{"compound": "Cl12 K3 Na3 Tb2", "space_group": "Ia-3d, cubic", "method": "r²SCAN+rVV10", "volume of the conventional unit cell [Å³]": 4741, "number of atoms in the cell": 160}
{"compound": "alpha-quartz GeO2", "space_group": "P3121, trigonal", "method": "PBEsol", "volume of the conventional unit cell (Z = 3) [Å³]": 122.7}
{"compound": "Pb1 S1", "space_group": "R3m, rhombohedral", "method": "HISS", "volume of the conventional unit cell (hexagonal axes, Z = 9) [Å³]": 569.2, "volume per atom [Å³]": 31.62}
{"compound": "As", "space_group": "P-3m1, trigonal", "method": "r²SCAN+D3(BJ)", "volume of the conventional unit cell (2 atoms) [Å³]": 50.11}
{"compound": "Co1 Fe1 In1 V1", "space_group": "F-43m, cubic", "method": "SevenNet-l3i5 (machine-learned potential)", "remark": "not the ground state", "volume of the conventional unit cell [Å³]": 216.9, "number of formula units Z": 4}
{"compound": "AsPS3", "space_group": "P1", "method": "r²SCAN+D4", "volume of the conventional unit cell [Å³]": 239.4, "number of atoms in the cell": 10}
{"compound": "Li6 Mn1 O4", "space_group": "P42/nmc, tetragonal", "method": "HSE06", "volume of the conventional unit cell [Å³]": 200.6, "number of atoms in the cell": 22}
{"compound": "1T-TiS2", "space_group": "P-3m1", "method": "PBE+D3(BJ)", "volume of the conventional unit cell [Å³]": 53.72, "number of atoms in the cell": 3}